| formula | symmetry | theory | result |
|---|---|---|---|
| monoclinic HfZr2VTe8 | P2/m | r²SCAN+D3(BJ) | unit cell volume 353.1 Å³; number of atoms in the cell 12 |
| rhombohedral NaLaTe2 | R-3m | r²SCAN | unit cell volume (hexagonal axes, 12 atoms) 417.8 Å³ |
| rhombohedral RaSnF6 | R-3 | revTPSS | conventional cell volume (hexagonal axes) 374.1 Å³; number of atoms in the cell 24 |
| cubic Ti3Sn | Pm-3m | PET-MAD-S 1.6 (machine-learned potential) | volume of the unit cell 71.91 Å³; number of formula units Z 1 |
| tetragonal Zr2NbGe2 | P4/mbm | SevenNet-l3i5 (machine-learned potential) | volume of the conventional unit cell 188.9 Å³; number of atoms in the cell 10; volume per atom 18.89 Å³ |
| monoclinic Y3Sc2SiTe5 | C2/m | r²SCAN | volume of the conventional unit cell 652.8 Å³; number of atoms in the cell 22; volume per atom 29.67 Å³ |
| rhombohedral Zn5I2O12 | R3 | r²SCAN | unit-cell volume (hexagonal axes) 620.7 Å³; number of formula units Z 3; volume per atom 10.89 Å³ |
| monoclinic In2AlGaSb4 | Pm | GGA-PBE | unit cell volume 265.4 Å³; number of formula units Z 1 |
| monoclinic WTiSi2 | P21/m | r²SCAN | unit cell volume (Z = 2) 115.0 Å³ |
| AgZnInSe3 | P1 | GGA-PBEsol | volume of the conventional unit cell (6 atoms) 153.3 Å³; volume per atom 25.55 Å³ |
| rhombohedral MgNb2C | R3m | WC | volume of the unit cell (hexagonal axes, Z = 3) 190.1 Å³; volume per atom 15.84 Å³ |
| Cd4SSe3 | Pmm2 | GGA-PBEsol | volume of the conventional unit cell (8 atoms) 217.8 Å³ |
| monoclinic KBi(NO3)Cl3 | P21/c | r²SCAN | unit cell volume 744.1 Å³; number of atoms in the cell 36 |
| triclinic CsMn2PdBr8 | P-1 | r²SCAN+U+rVV10 | unit cell volume 358.9 Å³; number of atoms in the cell 12 |
| tetragonal KInF4 | I-4m2 | PET-MAD-S 1.6 (machine-learned potential) | cell volume V (12 atoms) 199.7 Å³ |
| Cd3HgSTe2Se | Cm | r²SCAN | unit-cell volume (16 atoms) 497.5 Å³ |
| monoclinic HfSSe | C2/m | PBE+D3(BJ) | cell volume 276.3 Å³; number of formula units Z 4 |
| rhombohedral ZnSe | R3m | r²SCAN | conventional cell volume (hexagonal axes) 682.5 Å³; number of atoms in the cell 30 |
| orthorhombic BeSiN2 | Pna21 | HSE | volume of the unit cell (16 atoms) 132.5 Å³ |
| spinel MnCr2S4 | - | GGA-PBE | unit cell volume (56 atoms) 1013 Å³ |
| wurtzite-stannite Cu2ZnSnS4 | - | HSE | volume of the conventional unit cell (Z = 2) 323.5 Å³; volume per atom 20.22 Å³ |
| tetragonal LaYScAlO6 | I-4 | MACE-MPA-0 (machine-learned potential) | unit cell volume (20 atoms) 237.3 Å³ |
| cubic Nb3Sn | Pm-3m | r²SCAN | volume of the conventional unit cell 74.77 Å³; number of atoms in the cell 4; volume per atom 18.69 Å³ |
| CaTiO3 | Imma | r²SCAN+D3(BJ) | cell volume (Z = 4) 221.6 Å³; volume per atom 11.08 Å³ |